DFT results

Ba2IrO4 [I4/mmm] by r2SCAN → volume of the conventional unit cell 214.8 Å³, number of formula units Z 2
olivine Fe2GeS4 by r2SCAN → unit-cell volume 523.9 Å³, number of atoms in the cell 28, volume per atom 18.71 Å³
monoclinic CsTaOBr4 [C2] by SevenNet-0 (machine-learned potential) → cell volume V (Z = 2) 462.1 Å³
hexagonal La3ZnInS7 [P6_3] by r²SCAN+rVV10 → volume of the conventional unit cell (Z = 2) 572.2 Å³
monoclinic Sn2Sb3O10 [C2/m] by SevenNet-l3i5 (machine-learned potential) → conventional cell volume (Z = 2) 416.4 Å³
trigonal AuAl3P4 [P3m1] by r2SCAN → unit cell volume (8 atoms) 165.4 Å³
triclinic Na3Ni3PtO8 [P-1] by r²SCAN+U → volume of the unit cell 162.8 Å³, number of formula units Z 1, volume per atom 10.85 Å³
orthorhombic Fe3Al2Si4 [Cmcm] by HSE06+D3 → unit-cell volume (Z = 4) 416.5 Å³
monoclinic C7H9CuIN [C2/c] by r²SCAN+rVV10 → cell volume (Z = 8) 1640 Å³
tetragonal BeCN2 [I-4m2] by r²SCAN+rVV10 → unit cell volume 74.96 Å³, number of formula units Z 2, volume per atom 9.370 Å³
tetragonal YIr2B2C [I4/mmm] by PBEsol → volume of the unit cell 147.9 Å³, number of formula units Z 2, volume per atom 12.33 Å³
BaCa2Ag3O6 [C2/m] by PBEsol → cell volume 342.7 Å³, number of formula units Z 2, volume per atom 14.28 Å³
monoclinic Sc5InN6 [C2/m] by PBEsol → unit cell volume 274.4 Å³, number of atoms in the cell 24
tetragonal CdIn2Te4 [I4/m] by PET-OMAD-S (machine-learned potential) → volume of the unit cell 471.0 Å³, number of atoms in the cell 14, volume per atom 33.64 Å³
LaLuO3 [P21/m] by PBEsol → unit-cell volume (Z = 2) 141.9 Å³
orthorhombic Y5Ge4 [Cmce] by r2SCAN → conventional cell volume 877.0 Å³, number of atoms in the cell 36
orthorhombic NbMoPd2Si2 [Pmn2_1] by PET-OMat-S (machine-learned potential) → conventional cell volume 178.6 Å³, number of atoms in the cell 12, volume per atom 14.88 Å³
triclinic Ge7Si9 [P1] by r2SCAN → unit-cell volume 678.4 Å³, number of formula units Z 2, volume per atom 21.20 Å³
orthorhombic CeCuAl3 [Fmm2] by HSE06 (remark: doubtful) → unit cell volume 385.6 Å³, number of atoms in the cell 20
Ca2ScO3 [Immm] by r2SCAN → cell volume 151.6 Å³, number of formula units Z 2
rhombohedral Bi2RuFeO6 [R3] by PBEsol → cell volume V (hexagonal axes, 30 atoms) 363.3 Å³, volume per atom 12.11 Å³
tetragonal FeIr3 [I4/mmm] by r2SCAN → volume of the conventional unit cell 110.3 Å³, number of formula units Z 2, volume per atom 13.79 Å³
monoclinic BaCu5S4 [Cm] by r2SCAN → volume of the unit cell 358.4 Å³, number of atoms in the cell 20
orthorhombic KLuMgSe3 [Cmcm] by HSEsol → volume of the unit cell (Z = 4) 656.4 Å³
tetragonal GeSc2S4 [I-4m2] by PET-OMat-S (machine-learned potential) → unit cell volume (Z = 2) 292.8 Å³
half-Heusler ErPdBi by OFR2 → cell volume V (12 atoms) 285.7 Å³
A-type Y2O3 [P-3m1] by r²SCAN+D3(BJ) → unit cell volume (5 atoms) 67.01 Å³
1T-PtS2 [P-3m1] by SevenNet-0+D3(BJ) (machine-learned potential) → unit cell volume (Z = 1) 52.30 Å³
tetragonal ZrNi2Al5 [I4/mmm] by r2SCAN → unit cell volume (16 atoms) 231.4 Å³, volume per atom 14.46 Å³
Mo2SeTe3 [Pm] by rVV10 → conventional cell volume 154.5 Å³, number of atoms in the cell 6
HoTlSe2 [R-3m] by PET-OMat-S (machine-learned potential) → unit-cell volume (hexagonal axes, Z = 3) 351.2 Å³
orthorhombic HgZn3Te4 [Amm2] by Stillinger-Weber (force field) → conventional cell volume 473.8 Å³, number of formula units Z 2